According to PBEsol, Cu2GeTe3 in Imm2 (+1% biaxial strain in the (010) plane) has a lowest optical-branch frequency at the BZ center (negative for an imaginary mode) of 47.45 cm⁻¹. At the r2SCAN level, Ca2Cu4Zn3Al in P-4m2 shows a CIELAB lightness L* of 93, a redness (a*) of -2, a CIE 1976 b* coordinate of 7 and a metric chroma C*ab of 7. According to r2SCAN, AuAsO3 in C2/m (at 600 K) has a phonon thermal conductivity in the a direction inside one 100 nm grain of 5.7 W/(m·K), a lattice thermal conductivity κL of an individual 100 nm crystallite along the b axis of 5.0 W/(m·K) and a κL ∥ c (within one 100 nm grain) of 5.2 W/(m·K). At the r2SCAN level, scheelite-type NaLaMo2O8 in I-4 shows an energy above the ground-state hull of 0.0 meV per atom, a cohesive energy (E_coh) of 5.88 eV per atom and a D_calc of 4.83 g/cm³. When NaLaMo2O8 (scheelite, I41/a) is measured, the density is 4.79 g/cm³ (single crystal).